crystal & symmetry & system & functional & result \\
\hline
FeTiF$_6$ & No. 2 & - & r2SCAN+U & Fe-projected mean phonon frequency 212 cm-1; Ti-projected mean phonon frequency 364 cm-1; F-projected mean phonon frequency 288 cm-1 \\
HgZn3Se2Te2 & R3m & +1% uniaxial strain along [1-100] & Stillinger-Weber (force field) & E(ε) − E(0) 0.559 meV/atom; longitudinal stress in uniaxial tension (+) or compression (−) 0.666 GPa \\
AgGa(SeO3)2 & Pnma & - & r2SCAN shifted to the HSE06 gap & long-wavelength index of refraction 1.93; ε$_∞$ 3.71; refractive index at a wavelength of 589 nm 1.96; Δn (long-wavelength limit) 0.103; birefringence at 589 nm 0.112; Abbe's number 38 \\
Li$_2$AuIn & No. 216 & holes & HSE06 + spin-orbit coupling & Seebeck coefficient α for a doping density of 1e+18/cm³ at room temperature 0 μV K⁻¹; Seebeck coefficient α for a doping density of 1e+19/cm³ at room temperature 0 μV K⁻¹; Seebeck coefficient α for a doping density of 1e+20/cm³ at room temperature 0 μV K⁻¹; Seebeck coefficient α for a doping density of 1e+21/cm³ at room temperature 0 μV K⁻¹ \\
wurtz-stannite Cu$_2$CdSiS$_4$ & - & - & DFT (r2SCAN) & fixed-lattice dE_VBM/dT at room temperature 0.04 meV/K; VBM ZPR (fixed lattice) 31 meV; VBM renormalization at room temperature without thermal expansion 35 meV \\
TiP-type molybdenum monocarbide & - & at 12 GPa & PET-OMat-S (machine-learned potential) & wavenumber of the lowest-lying optical phonon at the Brillouin zone centre (negative if imaginary) 128.0 cm-1 \\
YSc$_3$Ru$_2$ & No. 123 & - & DFT (r2SCAN) & mean atoms-in-molecules (AIM) charge on Y -0.17 e; mean atoms-in-molecules (AIM) charge on Sc 1.36 e; mean atoms-in-molecules (AIM) charge on Ru -1.95 e \\
YMg$_7$ & No. 225 & - & DFT (r2SCAN) & net magnetization 0.22 Bohr magnetons per atom \\
NaCdAs & No. 62 & electrons & HSE06 + spin-orbit coupling & maximum power factor per unit relaxation time (PF/τ) for Seebeck magnitudes ≥ 100 μV/K at 600 K 1.7 ×10¹⁰ W/(m K² s); maximum power factor per unit relaxation time (PF/τ) for Seebeck magnitudes ≥ 100 μV/K at 900 K 3.5 ×10¹⁰ W/(m K² s) \\
AuGaSeS & No. 5 & - & r2SCAN+D3(BJ) & mean high-frequency relative permittivity 6.794; isotropically averaged refractive index n(λ → ∞) 2.607 \\
La$_2$Zn$_3$Ga$_4$Sn & No. 115 & - & DFT (r2SCAN) & mean atoms-in-molecules (AIM) charge on La 1.46 e; mean atoms-in-molecules (AIM) charge on Zn -0.27 e; mean atoms-in-molecules (AIM) charge on Ga -0.44 e; mean atoms-in-molecules (AIM) charge on Sn -0.33 e \\
L12 Pt3In & Pm-3m & - & DFT (PBEsol) & N(E) within ~0.4 eV of E$_F$ 0.675 states/eV per atom; maximum zone-centre vibrational frequency of the computational cell 193.6 cm-1 \\